DFT results

r²SCAN+rVV10 predicts that Ba5Cd2Sb5F (space group Cmcm) has an ε′(633 nm) of 15 and an ε″(633 nm) of 6.7.

r²SCAN+rVV10 predicts that Al2CTe (space group I-42d) has a shear modulus μ of 60 GPa and an elastic modulus of 148 GPa.

r²SCAN with HSE06 band edges predicts that Y on Sr's site in BaSr3F8 (space group Pm-3m) (in the growth that favours it most) (remark: further charges may be stable) has a formation energy at the VBM for charge state +1 of -6.94 eV.

r²SCAN+rVV10 predicts that C14H20N6NiS4 (space group P-1) has a ΔH_f of -0.02 eV atom⁻¹.

HSE06 hybrid DFT predicts that NaBC (space group P6_3/mmc) has a theoretical bandgap energy of 1.83 eV.

r²SCAN+U gives LiPuVF6 (space group P-31c) a net magnetization of 0.89 Bohr magnetons per atom.

r2SCAN meta-GGA predicts that Ba2RuH6 (space group Fm-3m) has a vibrational free energy at 50 K of 132 meV atom⁻¹, a vibrational free energy at 100 K of 129 meV atom⁻¹, a vibrational free energy at 200 K of 119 meV atom⁻¹, a vibrational free energy at 298 K of 105 meV atom⁻¹, a vibrational free energy at 600 K of 35 meV atom⁻¹ and a vibrational free energy at 1000 K of -102 meV atom⁻¹.

r2SCAN meta-GGA predicts that Sc4RhAu3 (space group Pmmm) has an ε″ (interband, 3 eV) of 7.0 and an ε″ (interband, 5 eV) of 8.5.